| crystal | space group | theory | result |
|---|---|---|---|
| Cl6 Li2 Re1 | R-3 | r2SCAN+rVV10 | slope of E_g versus pressure -61.0 meV/GPa; calculated V(dE_g/dV) 1.06 eV; calculated direct band gap deformation potential ∂E_g,dir/∂ln V 0.86 eV; volume scaling exponent of the magnetic moment 0.06; bulk modulus B 17.5 GPa |
| Ba6 Bi2 O18 Te3 | Immm | DFT-r2SCAN | slope of E_g versus pressure 2.4 meV/GPa; calculated V(dE_g/dV) -0.25 eV; bulk modulus B 107 GPa |
| As2 Cu1 O6 | C2/m | DFT-r2SCAN | slope of E_g versus pressure -18.3 meV/GPa; calculated V(dE_g/dV) 2.51 eV; calculated direct band gap deformation potential ∂E_g,dir/∂ln V 2.54 eV; volume scaling exponent of the magnetic moment -0.03; bulk modulus B 137 GPa |
| Au2 Se4 Si1 Sr1 | I222 | r2SCAN+rVV10 | slope of E_g versus pressure -212 meV/GPa; calculated V(dE_g/dV) 6.65 eV; calculated direct band gap deformation potential ∂E_g,dir/∂ln V 6.52 eV; bulk modulus B 31.4 GPa |